Computed values

Hg3Sb2Cl2 in P-1 by DFT (LDA) → unit-cell volume 217.5 Å³, number of atoms in the cell 7, volume per atom 31.07 Å³
CuZnSe2 in R3m by MACE-MPA-0 (machine-learned potential) → unit-cell volume (hexagonal axes, 12 atoms) 270.0 Å³
CuAuSe in Pnma by r²SCAN+rVV10 → unit-cell volume (12 atoms) 227.6 Å³
Cu2ZnSnS4 in Aem2 by DFT-PBEsol → unit-cell volume 628.5 Å³, number of formula units Z 4
SnPbSi14 in P-42m by PET-OMat-S (machine-learned potential) → unit-cell volume 356.3 Å³, number of formula units Z 1
Sn2Si2CGe3 in R3m by DFT-PBEsol → unit-cell volume (hexagonal axes, Z = 3) 522.2 Å³, volume per atom 21.76 Å³
Ba4Co6WO16 in I-4m2 by PBE+U → unit-cell volume 968.2 Å³, number of formula units Z 2
Ge3Si2 in R3m by GFN1-xTB (tight binding) → unit-cell volume (hexagonal axes) 699.2 Å³, number of formula units Z 6